* CoPt3O6 [Cmmm, orthorhombic], temperature: 300, mass of: Co, mass: 118.0: Boltzmann equation in r2SCAN+U, with Co's mass set to 118 mean phonon Γ/ω at room temperature (r2SCAN+U BTE, atomic mass of one species altered) 0.78 %, relative coherence contribution to the lattice thermal conductivity at room temperature (BTE, r2SCAN+U, mass of one element modified) 0.71 %, four-phonon scattering fraction for heat-carrying phonons at room temperature (BTE, r2SCAN+U, one element's mass changed) 7.7 %, Λ50 at room temperature (phonon BTE, r2SCAN+U, mass of one element changed) 73.4 nm
* MgNiP4O12 [C2/c, monoclinic], temperature: 300, mass of: Mg, mass: 58.7: Boltzmann equation in r2SCAN+U, with Mg's mass set to 58.7 mean phonon Γ/ω at room temperature (r2SCAN+U BTE, atomic mass of one species altered) 2.18 %, relative coherence contribution to the lattice thermal conductivity at room temperature (BTE, r2SCAN+U, mass of one element modified) 16.50 %, four-phonon scattering fraction for heat-carrying phonons at room temperature (BTE, r2SCAN+U, one element's mass changed) 19.7 %, Λ50 at room temperature (phonon BTE, r2SCAN+U, mass of one element changed) 19.4 nm